First-principles data

Task: estimate the r2SCAN result for BaF4 (barium fluoride) (space group P21/m).
Answer: energy of formation -2.52 eV/atom